Within PBEsol+DMFT, the (10-10) surface of La3RhAl3Sn2 (P-62m) (6.4 Å film) is found to have an electronic specific-heat coefficient γ of 15.075 mJ/(mol K²).

NiInGe (F-43m, #216) was studied in PBEsol+DMFT, where its electronic specific-heat coefficient γ equals 2.418 mJ/(mol K²).

Within PBEsol+DMFT, PtRu (P4/mmm, #123) is found to have an electronic specific-heat coefficient γ of 7.472 mJ/(mol K²).

Within PBEsol+DMFT, Mo2TiSe2Te4 (P-6m2, #187) is found to have an electronic specific-heat coefficient γ of 6.552 mJ/(mol K²).

Within PBEsol+DMFT, Nb2YO6 (C2/m, #12) is found to have an electronic specific-heat coefficient γ of 14.805 mJ/(mol K²).

Within PBEsol+DMFT, NiCrCaP2 (F222, #22) is found to have an electronic specific-heat coefficient γ of 8.890 mJ/(mol K²).

Within PBEsol+DMFT, AlAuTi (P-62m, #189) is found to have an electronic specific-heat coefficient γ of 11.052 mJ/(mol K²).

CuAsSe4 (C2/m) (+3.6% shear strain between [100] and [010]) was studied in PBEsol+DMFT, where its electronic specific-heat coefficient γ equals 7.374 mJ/(mol K²).